We ran DFT (r2SCAN) on FeIrGa in No. 189 and found that its unscreened plasma energy of the conduction electrons is 3.95 eV, its lowest principal unscreened plasma frequency is 3.83 eV, its lowest plasmon energy is 19.35 eV, its solar absorptance of an opaque sample is 42 %, its T_lum (film thickness 10 nm) is 19 % and its hyperbolic bandwidth is 0.00 eV.